DFT results

## In2NP (P-6m2)
rVV10 results
volume of the conventional unit cell: 89.72 Å³
number of atoms in the cell: 4

## hexagonal Mn3Ge (P6_3/mmc)
hybrid DFT (HSE06) results
volume of the conventional unit cell (8 atoms): 132.2 Å³

## Ti4AlCN4 (R3m)
PW91 results
volume of the conventional unit cell (hexagonal axes, Z = 3): 288.6 Å³

## WHoC2 (Pnma)
DFT (r2SCAN) results
volume of the conventional unit cell: 205.3 Å³
number of atoms in the cell: 16
volume per atom: 12.83 Å³

## Li6CSe (P-6m2)
PET-OMAD-S (machine-learned potential) results
volume of the conventional unit cell (8 atoms): 104.5 Å³

## RuLi2K3F9 (P-3m1)
DFT (r2SCAN) results
volume of the conventional unit cell: 201.3 Å³
number of atoms in the cell: 15
volume per atom: 13.42 Å³

## CeS (Fm-3m)
rev-vdW-DF2 results
volume of the conventional unit cell (8 atoms): 182.5 Å³
volume per atom: 22.81 Å³

## AlGa4In3Se8 (P3m1)
MACE-MPA-0+D3(BJ) (machine-learned potential) results
volume of the conventional unit cell: 425.8 Å³
number of formula units Z: 1

## Fe5B2Si (I4/mcm)
SevenNet-l3i5 (machine-learned potential) results
volume of the conventional unit cell: 313.3 Å³
number of formula units Z: 4

## ordered SrTe0.25Se0.75 (P4/mmm)
r2SCAN+D3(BJ) results
volume of the conventional unit cell: 256.5 Å³
number of atoms in the cell: 8

## Fe2YLaCSi2 (Cm)
hybrid DFT (HSE06) results
volume of the conventional unit cell (14 atoms): 226.7 Å³

## Li2B2O8H4 (P2_1/c)
r2SCAN+rVV10 results
volume of the conventional unit cell (Z = 2): 266.2 Å³

## WNb2CN2 (P-6m2)
PET-MAD-S 1.6 (machine-learned potential) results
volume of the conventional unit cell (6 atoms): 65.46 Å³

## C6H18F4GeP2 (P2_1/c)
r2SCAN+rVV10 results
volume of the conventional unit cell: 567.9 Å³
number of atoms in the cell: 62

## Cd2SiTe4 (I-42m)
r2SCAN+rVV10 results
volume of the conventional unit cell (14 atoms): 474.7 Å³
volume per atom: 33.91 Å³

## CaN7 (Fmmm)
DFT (r2SCAN) results
volume of the conventional unit cell (Z = 8): 1350 Å³
volume per atom: 21.10 Å³

## AuK (Pm-3m)
DFT (r2SCAN) results
volume of the conventional unit cell (Z = 1): 60.63 Å³
volume per atom: 30.32 Å³

## Mo3WNb (Cmcm)
DFT (PBEsol) results
remark: doubtful: it relaxed to a cell whose proportions differ from the given one's by over 8%
volume of the conventional unit cell (Z = 4): 315.4 Å³

## CrMnFe2N (P4/mmm)
DFT (r2SCAN) results
volume of the conventional unit cell: 57.50 Å³
number of atoms in the cell: 5
volume per atom: 11.50 Å³

## cubic CdRbF3
DFT (r2SCAN) results
volume of the conventional unit cell: 86.13 Å³
number of formula units Z: 1
volume per atom: 17.23 Å³

## Sr2CaWO6 (P21/c)
r2SCANh results
volume of the conventional unit cell: 275.6 Å³
number of atoms in the cell: 20

## Zn2Pt8Ta (C2/m)
DFT (r2SCAN) results
volume of the conventional unit cell: 332.9 Å³
number of formula units Z: 2

## Sn4InCu2Au (P-3m1)
MACE-MPA-0 (machine-learned potential) results
volume of the conventional unit cell: 183.7 Å³
number of atoms in the cell: 8

## CrBeRbTe3 (Cmcm)
r2SCAN+rVV10 results
volume of the conventional unit cell (Z = 4): 687.4 Å³